Simulation summary

We ran DFT-r2SCAN on B₂O₃S₃SrZr in P1 and found that its cell volume (Z = 1) is 166.7 Å³.
When HfP₂S₆ in Fdd2 is calculated with DFT-r2SCAN, the volume of the conventional unit cell is 1974 Å³ and the number of formula units Z is 8.
When B2 MoTa is calculated with DFT-PBE, the conventional cell volume is 33.62 Å³, the number of formula units Z is 1 and the volume per atom is 16.81 Å³.
When As₄BeCdGe₂ in I4̄2m is calculated with DFT-HSE06, the unit cell volume is 356.7 Å³ and the number of formula units Z is 2.
We ran DFT-r2SCAN on C₂Hf₂NZr in P6₃/mmc and found that its cell volume V is 296.9 Å³, its number of formula units Z is 4 and its volume per atom is 12.37 Å³.
We ran BEEF-vdW on As₅In₆N in P31m and found that its unit cell volume (Z = 1) is 328.1 Å³.
When NTi₃Zn in Pm3̄m is calculated with DFT-HSE06, the cell volume (5 atoms) is 67.61 Å³.
When Nb₂S₅ in C2/m is calculated with DFT-r2SCAN (remark: doubtful: it relaxed to a cell whose proportions differ from the given one's by over 8%), the unit-cell volume (Z = 2) is 403.1 Å³.
When AgAlCo in I4mm is calculated with DFT-PBE, the unit-cell volume (6 atoms) is 84.02 Å³.
We ran DFT-r2SCAN on Cd₂Cs₂OSe₂ in C2/m and found that its conventional cell volume is 415.8 Å³ and its number of atoms in the cell is 14.
When CSnTi₂ MAX phase is calculated with PET-OMAD-S (machine-learned potential), the unit cell volume (8 atoms) is 116.2 Å³.
When AgIn₂Ni₃ in P6̄m2 is calculated with optB86b-vdW, the cell volume (6 atoms) is 100.4 Å³.
We ran DFT-r2SCAN on CHfN₂Nb₂ in P3m1 and found that its volume of the conventional unit cell is 67.27 Å³ and its number of atoms in the cell is 6.
When GeMg₃₈O₄₀ in P2/m is calculated with DFT-HSE06, the volume of the unit cell (79 atoms) is 741.0 Å³.
When BaCl₄Sr in P4/mmm is calculated with PET-OMAD-S (machine-learned potential), the conventional cell volume is 177.4 Å³ and the number of formula units Z is 1.
We ran SevenNet-0 (machine-learned potential) on ordered Sn₀.₇₅Si₀.₂₅O₂ in C2 and found that its cell volume is 431.2 Å³, its number of atoms in the cell is 24 and its volume per atom is 17.97 Å³.
When ZnTe in P3m1 is calculated with DFT-PBE, the volume of the unit cell is 468.4 Å³ and the number of atoms in the cell is 16.
We ran rVV10 on C12H24N2Se2 in P-1 and found that its unit-cell volume is 364.1 Å³, its number of atoms in the cell is 40 and its volume per atom is 9.103 Å³.
We ran r2SCAN+SOC on HfScZn4 in P63mc and found that its unit cell volume (12 atoms) is 195.0 Å³ and its volume per atom is 16.25 Å³.
We ran DFT-PBEsol on CdSn2Te2Se in C2 and found that its unit cell volume (24 atoms) is 675.4 Å³ and its volume per atom is 28.14 Å³.
We ran SevenNet-0 (machine-learned potential) on MgZnZr4O10 in Amm2 and found that its cell volume V (32 atoms) is 448.1 Å³.
We ran SevenNet-0 (machine-learned potential) on NiAs-type titanium monosulfide and found that its unit cell volume is 59.65 Å³ and its number of atoms in the cell is 4.
We ran DFT-r2SCAN on Al₂Cu₉Y₃ in Immm and found that its unit cell volume (28 atoms) is 446.3 Å³.
When Ba4TaV3O12 in Immm is calculated with DFT-r2SCAN, the unit cell volume is 512.4 Å³, the number of formula units Z is 2 and the volume per atom is 12.81 Å³.
When AlCd₃SbTe₃ in R3m is calculated with r2SCAN+D3, the cell volume V (hexagonal axes) is 792.2 Å³ and the number of atoms in the cell is 24.
We ran PET-OMat-S+D3(BJ) (machine-learned potential) on In₂Se₆Zn₃ in R3 and found that its unit cell volume (hexagonal axes, 33 atoms) is 833.8 Å³.
We ran DFT-r2SCAN on rock salt scandium antimonide and found that its volume of the conventional unit cell is 203.5 Å³ and its number of atoms in the cell is 8.
We ran PET-MAD-S 1.6+D3(BJ) (machine-learned potential) on KLiNaSe₄V in I4̄ and found that its unit cell volume is 420.6 Å³ and its number of formula units Z is 2.
When tin(IV) fluoride (SnF₄) in C2/c is calculated with PET-OMat-S+D3(BJ) (machine-learned potential), the cell volume (Z = 4) is 244.5 Å³.
We ran DFT-PBE on Rb2LiLuF6 in Fm-3m and found that its unit cell volume is 645.6 Å³ and its number of atoms in the cell is 40.
When niobium oxide diiodide (NbOI₂) in C2/m is calculated with MACE-MPA-0+D3(BJ) (machine-learned potential), the conventional cell volume is 441.3 Å³, the number of formula units Z is 4 and the volume per atom is 27.58 Å³.
When wurtzite BP in P63mc is calculated with DFT-PBEsol, the unit-cell volume (4 atoms) is 46.25 Å³.